{"formula": "Cr(Se2O5)(SeO4)", "sg": "Cc", "xc": "r2SCAN meta-GGA", "total magnetic moment per atom [Bohr magnetons per atom]": 0.15}
{"formula": "In₆As₅Sb", "sg": "P4̄m2", "xc": "WC", "remark": "doubtful: it includes the strain energy of another functional's geometry", "ΔE_f [eV per atom]": -0.16}
{"formula": "Sr₂MnO₄", "sg": "P2₁/c", "xc": "HSE06 hybrid DFT", "calculated band gap [eV]": 2.46}
{"formula": "Hf₄S₄Se₃Te", "sg": "P3m1", "xc": "TPSS", "DOS within ~0.4 eV of E_F [states/eV per atom]": 0.199}
{"formula": "calcite-type InBO₃", "xc": "r2SCAN+rVV10", "shear modulus G [GPa]": 78, "Young's modulus [GPa]": 205}
{"formula": "AgCu2AsS4", "sg": "I-42m", "case": "holes", "xc": "r2SCAN + SOC", "remark": "The undoped crystal's own electrons and holes change the coefficient by 10 μV/K or more up to 10¹⁹ per cm³ at 600 K and up to 10²⁰ at 900 K, and the second set's often at heavier doping and lower temperature too. Those values hang on the gap, and on giving electrons and holes the same relaxation time. r2SCAN usually makes a gap too narrow. HSE06 gives these bands a gap of 1.21 eV", "600 K Seebeck coefficient when doped to 1e+18 carriers per cubic centimeter [uV/K]": 191, "600 K Seebeck coefficient when doped to 1e+19 carriers per cubic centimeter [uV/K]": 455, "600 K Seebeck coefficient when doped to 1e+20 carriers per cubic centimeter [uV/K]": 284, "600 K Seebeck coefficient when doped to 1e+21 carriers per cubic centimeter [uV/K]": 134}
{"formula": "CdInPSe", "sg": "R3m", "xc": "r2SCAN+rVV10", "rms atomic displacement of cadmium per Cartesian direction at 0 K [angstrom]": 0.047, "rms atomic displacement of indium per Cartesian direction at 0 K [angstrom]": 0.042, "rms atomic displacement of phosphorus per Cartesian direction at 0 K [angstrom]": 0.050, "rms atomic displacement of selenium per Cartesian direction at 0 K [angstrom]": 0.045}
{"formula": "BiSb₁₁", "sg": "Cm", "xc": "r2SCAN+rVV10", "mean atoms-in-molecules (AIM) basin volume for Bi [Å3]": 31.8, "mean atoms-in-molecules (AIM) basin volume for Sb [Å3]": 31.1}
{"formula": "La3B2N4", "sg": "Immm", "xc": "r2SCAN meta-GGA", "abs. cross section per particle volume (small sphere in water, 400–700 nm) [μm²/μm³]": 7.7, "abs. cross section per particle volume (small sphere in water, 700–1350 nm) [μm²/μm³]": 10}
{"formula": "Li2BeF4", "sg": "R-3", "xc": "vdW-DF-cx", "ΔE_f [eV per atom]": -3.16, "expt.": "formation enthalpy -544.25 kcal/mol, or -3.3716 eV/atom (298 K)"}
{"formula": "K₂Ge(IO₃)₆", "sg": "R3̄", "case": "V_O defect, site 18f at 0.06 0.54 0.12", "xc": "r2SCAN with HSE06 band edges", "remark": "further charges may be stable", "transition level ε(0/+2) measured from the VBM [eV]": 1.75, "transition level ε(0/+2) measured down from the CBM [eV]": 2.78}
{"formula": "Fe4Ni7Cu", "sg": "P-1", "xc": "r2SCAN meta-GGA", "3d-projected electron count per Fe site in the occupied bands": 6.7, "centre of gravity of the occupied Fe 3d states with respect to the Fermi energy [eV]": -3.28, "3d-projected electron count per Ni site in the occupied bands": 8.8, "centre of gravity of the occupied Ni 3d states with respect to the Fermi energy [eV]": -2.32, "3d-projected electron count per Cu site in the occupied bands": 9.7, "centre of gravity of the occupied Cu 3d states with respect to the Fermi energy [eV]": -3.28}